Computed values

According to HSE06 + SOC, holes in monoclinic Cu3POSe3 (Cm, #8) has a largest ratio of power factor to scattering time at 300 K of 3.6 ×10¹⁰ W/(m K² s), a largest ratio of power factor to scattering time at 600 K of 11 ×10¹⁰ W/(m K² s) and a largest ratio of power factor to scattering time at 900 K of 22 ×10¹⁰ W/(m K² s).
According to HSE06 + SOC, holes in wurtzite BeSe has a peak τ-scaled power factor σS²/τ at 300 K under the constraint abs(S) ≥ 100 μV K⁻¹ of 4.6 ×10¹⁰ W/(m K² s).
At the r²SCAN + SOC level, electrons in BaCaAg2P2 (P-3m1) (remark: The undoped crystal's own electrons and holes change the coefficient by 10 μV/K or more up to 10¹⁸ per cm³ at 300 K, up to 10¹⁹ at 600 K and up to 10²⁰ at 900 K, and the second set's often at heavier doping and lower temperature too. Those values, of which some even have their sign reversed, hang on the gap, and on giving electrons and holes the same relaxation time. r2SCAN usually makes a gap too narrow. HSE06 gives these bands a gap of 0.55 eV) shows a peak τ-scaled power factor σS²/τ at 300 K under the constraint abs(S) ≥ 100 μV K⁻¹ of 14 ×10¹⁰ W/(m K² s).
At the HSE06 + SOC level, holes in orthorhombic CdAg2SiTe2Se2 (Fmm2, #42) shows a largest ratio of power factor to scattering time at 300 K of 15 ×10¹⁰ W/(m K² s), a largest ratio of power factor to scattering time at 600 K of 36 ×10¹⁰ W/(m K² s) and a largest ratio of power factor to scattering time at 900 K of 50 ×10¹⁰ W/(m K² s).
According to HSE06 + SOC, electrons in IrBr3 (C2/m) has a largest ratio of power factor to scattering time at 300 K of 22 ×10¹⁰ W/(m K² s), a largest ratio of power factor to scattering time at 600 K of 38 ×10¹⁰ W/(m K² s) and a largest ratio of power factor to scattering time at 900 K of 42 ×10¹⁰ W/(m K² s).
According to r²SCAN + SOC, electrons in double perovskite YBa2SbO6 (Fm-3m, #225) has a peak τ-scaled power factor σS²/τ at 300 K under the constraint abs(S) ≥ 100 μV K⁻¹ of 4.9 ×10¹⁰ W/(m K² s).
According to r²SCAN + SOC, holes in tetragonal Th2N2Te (I4/mmm, #139) has a largest ratio of power factor to scattering time at 300 K of 6.6 ×10¹⁰ W/(m K² s), a largest ratio of power factor to scattering time at 600 K of 21 ×10¹⁰ W/(m K² s) and a largest ratio of power factor to scattering time at 900 K of 38 ×10¹⁰ W/(m K² s).
At the r²SCAN + SOC level, holes in triclinic Y2BaSi2O7F2 (P-1, #2) (remark: The holes are so heavy that they may hop rather than move in bands, which the calculation assumes) shows a largest ratio of power factor to scattering time at 300 K of 3.6 ×10¹⁰ W/(m K² s), a largest ratio of power factor to scattering time at 600 K of 3.4 ×10¹⁰ W/(m K² s) and a largest ratio of power factor to scattering time at 900 K of 3.3 ×10¹⁰ W/(m K² s).
According to r²SCAN + SOC, holes in triclinic Ti3MgLa2Sr2O12 (P1, #1) has a largest ratio of power factor to scattering time at 300 K of 9.3 ×10¹⁰ W/(m K² s), a largest ratio of power factor to scattering time at 600 K of 24 ×10¹⁰ W/(m K² s) and a largest ratio of power factor to scattering time at 900 K of 30 ×10¹⁰ W/(m K² s).
At the HSE06 + SOC level, holes in Si2SeS3 (Cm) shows a largest ratio of power factor to scattering time at 300 K of 11 ×10¹⁰ W/(m K² s), a largest ratio of power factor to scattering time at 600 K of 23 ×10¹⁰ W/(m K² s) and a largest ratio of power factor to scattering time at 900 K of 30 ×10¹⁰ W/(m K² s).
At the HSE06 + SOC level, electrons in tetragonal strontium palladium titanium oxide Sr2PdTiO6 (I4/m, #87) shows a peak τ-scaled power factor σS²/τ at 300 K under the constraint abs(S) ≥ 100 μV K⁻¹ of 24 ×10¹⁰ W/(m K² s).
According to r²SCAN + SOC, holes in Sr2CaWO6 (P21/c) (remark: The holes are so heavy that they may hop rather than move in bands, which the calculation assumes) has a largest ratio of power factor to scattering time at 600 K of 11 ×10¹⁰ W/(m K² s).
At the HSE06 + SOC level, electrons in tetragonal CoAsO4 (I41md, #109) shows a peak τ-scaled power factor σS²/τ at 300 K under the constraint abs(S) ≥ 100 μV K⁻¹ of 2.8 ×10¹⁰ W/(m K² s).
At the r²SCAN + SOC level, electrons in La4Bi2O9 (P1) shows a largest ratio of power factor to scattering time at 300 K of 4.9 ×10¹⁰ W/(m K² s), a largest ratio of power factor to scattering time at 600 K of 9.5 ×10¹⁰ W/(m K² s) and a largest ratio of power factor to scattering time at 900 K of 12 ×10¹⁰ W/(m K² s).
According to HSE06 + SOC, holes in CdZnTeSe (I212121) has a largest ratio of power factor to scattering time at 300 K of 5.6 ×10¹⁰ W/(m K² s), a largest ratio of power factor to scattering time at 600 K of 18 ×10¹⁰ W/(m K² s) and a largest ratio of power factor to scattering time at 900 K of 36 ×10¹⁰ W/(m K² s).
At the r²SCAN + SOC level, electrons in tetragonal Sr4OF6 (P42/nmc, #137) shows a largest ratio of power factor to scattering time at 300 K of 3.1 ×10¹⁰ W/(m K² s), a largest ratio of power factor to scattering time at 600 K of 8.6 ×10¹⁰ W/(m K² s) and a largest ratio of power factor to scattering time at 900 K of 15 ×10¹⁰ W/(m K² s).